cubic Pt$_7$Sb (Fm-3m) by DFT (r2SCAN) → unit cell volume (Z = 4) 509.1 Å³
CaZr5C3 (P-3m1) by DFT (r2SCAN) → volume of the conventional unit cell 1315 Å³, number of formula units Z 8
orthorhombic BaHgSe$_2$ (Amm2) by DFT (PBEsol) → unit cell volume (16 atoms) 484.6 Å³
cubic MnIr$_6$AlB (F-43m) by DFT (r2SCAN) → unit cell volume (36 atoms) 488.5 Å³
rhombohedral SbI$_3$ by BEEF-vdW → volume of the conventional unit cell (hexagonal axes) 1173 Å³, number of atoms in the cell 24
tetragonal BaCdSbP (P4/nmm) by r2SCAN+rVV10 → volume of the conventional unit cell 224.9 Å³, number of formula units Z 2
monoclinic PtAuZn$_4$ (C2/m) by DFT (r2SCAN) → volume of the unit cell (12 atoms) 175.3 Å³
trigonal TlLaSnBr$_6$ (P-31c) by r2SCAN+rVV10 → cell volume 685.3 Å³, number of formula units Z 2
orthorhombic Na$_2$MnCl$_4$ (Pbam) by DFT (PBEsol) → cell volume V 308.0 Å³, number of atoms in the cell 14
rutile-type BeF$_2$ by DFT (PBEsol) → unit cell volume 45.10 Å³, number of formula units Z 2
orthorhombic LaYS$_4$ (Aea2) by r2SCAN+rVV10 → unit cell volume 504.2 Å³, number of formula units Z 4
orthorhombic Zr$_2$Zn$_3$Ga (Pmm2) by hybrid DFT (HSE06) → unit cell volume (6 atoms) 103.6 Å³
monoclinic ScTaO$_4$ (C2/c) by MACE-MPA-0 (machine-learned potential) → cell volume 272.8 Å³, number of formula units Z 4
tetragonal VCuGa$_2$ (P4/mmm) by DFT (PBEsol) → unit cell volume 52.75 Å³, number of formula units Z 1
tetragonal SrZnBiF (P4/nmm) by hybrid DFT (HSE06) → volume of the conventional unit cell (Z = 2) 184.7 Å³
Nd2Tb4O8(O2) (P2/m) by DFT (r2SCAN) → volume of the unit cell 452.2 Å³, number of formula units Z 2
trigonal TiCuAl$_3$ (P3m1) by EAM (force field) → cell volume (Z = 1) 87.90 Å³, volume per atom 17.58 Å³
LiH2PO4·H2O (P1) by r2SCAN+D4 → cell volume 214.5 Å³, number of formula units Z 2, volume per atom 9.750 Å³
orthorhombic Lu$_3$Sc$_3$Al$_2$N (Fmm2) by DFT (PBEsol) → unit cell volume (36 atoms) 726.1 Å³
tetragonal NaCu$_2$Sb$_2$ (I4/mmm) by r2SCAN+rVV10 → conventional cell volume (10 atoms) 209.6 Å³, volume per atom 20.96 Å³
tetragonal SrAgTeCl (P4/nmm) by PET-OMat-S (machine-learned potential) → volume of the conventional unit cell (Z = 2) 218.8 Å³
tetragonal Ti$_3$NbMoGa$_3$ (P4mm) by DFT (r2SCAN) → cell volume V 128.6 Å³, number of atoms in the cell 8
tetragonal Zn$_3$Se$_2$ (P4mm) by DFT (PBE) (remark: doubtful: it relaxed to a cell whose proportions differ from the given one's by over 8%) → volume of the conventional unit cell 160.8 Å³, number of atoms in the cell 5
trigonal Ti$_2$Pt$_2$SSe$_7$ (P3m1) by GFN1-xTB (tight binding) (remark: doubtful: it relaxed to a cell whose proportions differ from the given one's by over 8%) → unit cell volume 223.6 Å³, number of atoms in the cell 12